Calculated properties

compound	symmetry	system	theory	result
AgZn2GaS4	I-42m	(110) surface, ending in AgGaS2 over S and, on the other side, ending in S over 2 Zn	r²SCAN	mean surface energy γ 0.50 J m⁻²; average tensile surface stress (τ11 + τ22)/2 0.4 N/m
Ba6Ga5O	R-3c	(10-14) facet, Ba termination above 2 Ga and, on the other side, Ba termination above Ba	r²SCAN	mean surface energy γ 0.52 J m⁻²; average tensile surface stress (τ11 + τ22)/2 0.5 N/m
Ag3SeF2	Immm	(011) facet, F termination above Ag and, on the other side, Ag termination above F	r²SCAN	mean surface energy γ 0.45 J m⁻²; average tensile surface stress (τ11 + τ22)/2 -0.4 N/m
NdFe4Sb12	Im-3	(111) surface, ending in NdSb3 (out of NdSb6) over 3 Sb, 3 Fe (out of 4 Fe) and 3 Sb and, on the other side, ending in Fe (out of 4 Fe) over 3 Sb (out of NdSb6) and 3 Sb	r²SCAN	mean surface energy γ 0.87 J m⁻²; average tensile surface stress (τ11 + τ22)/2 0.1 N/m
ThPtIn	P-62m	(10-10) facet, In termination above Pt and, on the other side, ThPtIn termination above In	r²SCAN	mean surface energy γ 1.41 J m⁻²; average tensile surface stress (τ11 + τ22)/2 1.8 N/m
Ta4Mn3Fe	Pmmm	(011) facet, TaMn termination above TaMn and TaMn and, on the other side, TaFe termination above TaMn	r²SCAN	mean surface energy γ 2.93 J m⁻²; average tensile surface stress (τ11 + τ22)/2 2.4 N/m
Mg2Te3O8	C2/c	(100) facet, O termination above Te	r²SCAN	mean surface energy γ 0.52 J m⁻²; average tensile surface stress (τ11 + τ22)/2 0.2 N/m
Ba2Ag3AlSn4	P-4m2	(100) facet, BaAgAlSn2 termination above BaAg2Sn2 and, on the other side, BaAg2Sn2 termination above BaAgAlSn2	r²SCAN	mean surface energy γ 0.68 J m⁻²; average tensile surface stress (τ11 + τ22)/2 1.5 N/m
Sr8Fe3N8	C2/m	(001) surface, ending in N over Sr	r²SCAN	mean surface energy γ 1.03 J m⁻²; average tensile surface stress (τ11 + τ22)/2 0.4 N/m
Ni3Ti-type TiPd3	-	(10-11) facet, half a layer of Pd termination above TiPd3 and, on the other side, half a layer of Pd termination above TiPd	r²SCAN	mean surface energy γ 2.01 J m⁻²; average tensile surface stress (τ11 + τ22)/2 1.7 N/m
CaCo2GeSi	I4mm	(001) surface, ending in Ca over Si and, on the other side, ending in Ge over 2 Co	r²SCAN	mean surface energy γ 1.27 J m⁻²; average tensile surface stress (τ11 + τ22)/2 0.6 N/m
inverse perovskite Ba3PbO	-	(100) facet, BaPb termination above Ba2O and, on the other side, Ba2O termination above BaPb	r2SCAN+rVV10	mean surface energy γ 0.75 J m⁻²; average tensile surface stress (τ11 + τ22)/2 0.8 N/m
Cu3VSeS3	R3m	(10-11) facet, half a layer of Cu termination above 2 S and, on the other side, half a layer of Cu termination above Se	r²SCAN	mean surface energy γ 0.55 J m⁻²; E_CBM − ESS (lowest unoccupied surface state) 0.25 eV; average tensile surface stress (τ11 + τ22)/2 0.1 N/m
Mg2FeIr5B2	P4/mbm	(100) facet, B termination above Ir and, on the other side, Mg termination above Ir	r²SCAN	mean surface energy γ 2.38 J m⁻²; average tensile surface stress (τ11 + τ22)/2 1.4 N/m
Y2Ir3Al	R-3m	(10-11) surface, ending in half a plane of Y over Ir and, on the other side, ending in half a plane of Y over Ir2Al	r²SCAN	mean surface energy γ 1.90 J m⁻²; average tensile surface stress (τ11 + τ22)/2 1.9 N/m
Er6MnBi2	P-62m	(11-20) facet, Er termination above 2 Er and, on the other side, 2 Er termination above MnBi2	r2SCAN+rVV10	mean surface energy γ 1.13 J m⁻²; average tensile surface stress (τ11 + τ22)/2 0.9 N/m
Ga2Ti7O6	C2/m	(20-1) facet, O termination above Ti and O and, on the other side, O termination above 2 Ti	r²SCAN	mean surface energy γ 1.21 J m⁻²; average tensile surface stress (τ11 + τ22)/2 1.8 N/m
Mg5Al7O16	P2/m	(100) facet, half a layer of O termination above MgAl, 2 O and Mg2Al2O4 and, on the other side, half a layer of O termination above Mg2Al2O4, 2 O, 2 Al, 2 O, Mg2Al2O4, 2 O and MgAl	r²SCAN	mean surface energy γ 1.94 J m⁻²; average tensile surface stress (τ11 + τ22)/2 -0.5 N/m
BaLaPd4Sn2	P-6m2	(10-11) facet, Pd termination above La and, on the other side, Pd termination above Sn	r²SCAN	mean surface energy γ 0.98 J m⁻²; average tensile surface stress (τ11 + τ22)/2 0.5 N/m
HfNiIrAl	F-43m	(100) facet, half a layer of NiIr termination above HfAl	r²SCAN	mean surface energy γ 2.58 J m⁻²; average tensile surface stress (τ11 + τ22)/2 2.4 N/m
Zr3S	Cmcm	(001) surface, ending in ZrS over Zr and, on the other side, ending in Zr over Zr	r²SCAN	mean surface energy γ 1.73 J m⁻²; average tensile surface stress (τ11 + τ22)/2 1.9 N/m
Sr3V2H2O5	Immm	(103) facet, H termination above Sr and VO and, on the other side, H termination above O, Sr and VO	r²SCAN	mean surface energy γ 1.28 J m⁻²; occupied surface-state level above the bulk VBM 0.57 eV; average tensile surface stress (τ11 + τ22)/2 0.7 N/m
GdFe4Al8	I4/mmm	(110) facet, GdFe2 termination above 2 Al and, on the other side, 2 Al termination above 2 Al and 2 Fe	r²SCAN	mean surface energy γ 1.99 J m⁻²; average tensile surface stress (τ11 + τ22)/2 0.7 N/m